Calculated properties

Compound, Symmetry, Case, Functional, Remark, Result
Mg3IrCu2, P-3m1, -, r2SCAN, -, N_5d(EF) of Ir in states/(eV·Ir atom) 0.41; N_3d(EF) of Cu in states/(eV·Cu atom) 0.061
AlGaPd4S6, P1, -, r2SCAN, -, formation energy -0.60 eV per atom
FeNi6Pd, P4/mmm, -, r2SCAN, -, total magnetic moment per atom 0.94 μB per atom
ScNi2In, Fm-3m, -, r2SCAN, -, shear modulus 59.4 GPa; Young's modulus 155 GPa; transverse contraction ratio 0.31; mass density 7.65 g/cc; bulk modulus 133 GPa; universal anisotropy factor AU 0.73
C6H7NO3, P2_1/m, -, r2SCAN+rVV10, -, elastic constant C44 3.9 GPa; elastic constant C55 14.8 GPa; elastic constant C66 3.8 GPa; elastic constant C15 -3.3 GPa; elastic constant C25 3.5 GPa; elastic constant C35 -14.6 GPa
AsNb7NiO32V7, P1, -, r2SCAN+U, -, formation energy -2.62 eV per atom
AsSb3Se2Y6, C2, -, PET-OMat-S (machine-learned potential), -, GH 38.68 GPa; Young's modulus (Voigt–Reuss–Hill average) 96.83 GPa; Γ-point frequency of the computational cell's topmost phonon branch 198.6 cm-1; formation energy referenced to the Immm phases of Y3Sb2Se and Y3As2Se 8.653 meV per atom; Hill-averaged Poisson ratio 0.252; polycrystalline P-wave velocity 4.492 km/s
Pd8SbSe2, C2/m, "(100) facet, film thickness 13.9 Å", HISS, doubtful: it includes the strain energy of another functional's geometry, E_surf 0.50 J/m^2